First-principles data

With r²SCAN+D3, we obtain for L21 Ni<sub>2</sub>NbAl a unit cell volume of 207.4 Å³ and a number of atoms in the cell of 16.
Calculations on Co3 Cu2 Ni2 in R3m with PET-OMat-S (machine-learned potential) yield a cell volume (hexagonal axes) of 232.8 Å³ and a number of formula units Z of 3.
With r2SCAN meta-GGA, we obtain for Al2 Be1 O4 in Fd-3m a volume of the unit cell of 455.3 Å³, a number of atoms in the cell of 56 and a volume per atom of 8.130 Å³.
Calculations on Mg2 Mn1 Pd6 in Pnma with r2SCAN meta-GGA yield a unit-cell volume (36 atoms) of 545.8 Å³.